- Tb$_3$ONSe$_2$ (space group C2/m, No. 12): r2SCAN absolute value of eQV_zz/h at the nitrogen nucleus 0.858 MHz, highest ν$_{NQR}$(N) 0.679 MHz
- WCoLa3O6S3 (space group P63/m, #176): r2SCAN absolute value of eQV_zz/h at the cobalt nucleus 20.4 MHz, highest ν$_{NQR}$(Co) 4.37 MHz, tungsten electric field gradient (V$_{zz}$) -48.8 ×10²¹ V/m², quadrupole asymmetry parameter for tungsten 0.00, oxygen electric field gradient (V$_{zz}$) 3.70 ×10²¹ V/m², quadrupole asymmetry parameter for oxygen 0.92
- K$_3$Sc$_2$InTe$_6$ (space group C2/m, No. 12): r2SCAN+rVV10 absolute value of eQV_zz/h at the indium nucleus 14.0 MHz, highest ν$_{NQR}$(In) 2.34 MHz
- collinsite (Ca$_2$Mg(PO$_4$)$_2$·2H$_2$O): r2SCAN absolute value of eQV_zz/h at the magnesium nucleus 8.04 MHz, highest ν$_{NQR}$(Mg) 2.35 MHz, phosphorus electric field gradient (V$_{zz}$) -1.85 ×10²¹ V/m², quadrupole asymmetry parameter for phosphorus 0.45
- KHgScCl$_6$ (space group P$\bar{3}$1c, No. 163): r2SCAN+rVV10 absolute value of eQV_zz/h at the scandium nucleus 1.70 MHz, highest ν$_{NQR}$(Sc) 0.365 MHz, chlorine electric field gradient (V$_{zz}$) -6.98 ×10²¹ V/m², quadrupole asymmetry parameter for chlorine 0.67, absolute value of eQV_zz/h at the chlorine nucleus 13.8 MHz, highest ν$_{NQR}$(Cl) 7.39 MHz
- Cs$_2$HgTaBr$_6$ (space group Pmmn, No. 59): r2SCAN+rVV10 absolute value of eQV_zz/h at the tantalum nucleus 1969 MHz, highest ν$_{NQR}$(Ta) 421 MHz
- CaMg$_{14}$TiO$_{16}$ (space group P4/mmm, No. 123): r2SCAN+U absolute value of eQV_zz/h at the titanium nucleus 33.5 MHz, highest ν$_{NQR}$(Ti) 7.08 MHz
- PtVS$_2$ (space group P6$_3$/mmc, No. 194): r2SCAN absolute value of eQV_zz/h at the sulfur nucleus 6.00 MHz, highest ν$_{NQR}$(S) 3.00 MHz
- Ca$_2$BiScO$_6$ (space group P2$_1$/c, No. 14): r2SCAN absolute value of eQV_zz/h at the bismuth nucleus 51.2 MHz, highest ν$_{NQR}$(Bi) 7.96 MHz, scandium electric field gradient (V$_{zz}$) 0.83 ×10²¹ V/m², quadrupole asymmetry parameter for scandium 0.68, absolute value of eQV_zz/h at the scandium nucleus 4.42 MHz, highest ν$_{NQR}$(Sc) 0.901 MHz
- Tl$_3$Bi$_2$ScSe$_6$ (space group C2/m, No. 12): r2SCAN+rVV10 absolute value of eQV_zz/h at the scandium nucleus 1.74 MHz, highest ν$_{NQR}$(Sc) 0.351 MHz
- HfNiIrZn (space group I$\bar{4}$m2, No. 119): r2SCAN absolute value of eQV_zz/h at the nickel nucleus 2.47 MHz, highest ν$_{NQR}$(Ni) 1.24 MHz, zinc electric field gradient (V$_{zz}$) -0.50 ×10²¹ V/m², quadrupole asymmetry parameter for zinc 0.00, absolute value of eQV_zz/h at the zinc nucleus 1.48 MHz, highest ν$_{NQR}$(Zn) 0.445 MHz
- HgCoCl4 (space group P-42c): r2SCAN+U+rVV10 absolute value of eQV_zz/h at the chlorine nucleus 25.0 MHz, highest ν$_{NQR}$(Cl) 13.9 MHz
- SrPdZnGa$_2$ (space group I$\bar{4}$m2, No. 119): r2SCAN absolute value of eQV_zz/h at the palladium nucleus 75.8 MHz, highest ν$_{NQR}$(Pd) 22.7 MHz, gallium electric field gradient (V$_{zz}$) 2.46 ×10²¹ V/m², quadrupole asymmetry parameter for gallium 0.18, absolute value of eQV_zz/h at the gallium nucleus 10.2 MHz, highest ν$_{NQR}$(Ga) 5.11 MHz
- C13H9CoNO5 (space group C2/c, #15): r2SCAN+rVV10 absolute value of eQV_zz/h at the cobalt nucleus 103 MHz, highest ν$_{NQR}$(Co) 21.6 MHz
- Cs$_2$PbMnBr$_6$ (space group P$\bar{3}$m1, No. 164): r2SCAN+U+rVV10 absolute value of eQV_zz/h at the bromine nucleus 79.6 MHz, highest ν$_{NQR}$(Br) 40.2 MHz
- Dy$_3$CoGaS$_7$ (space group P6$_3$, No. 173): r2SCAN absolute value of eQV_zz/h at the gallium nucleus 1.49 MHz, highest ν$_{NQR}$(Ga) 0.752 MHz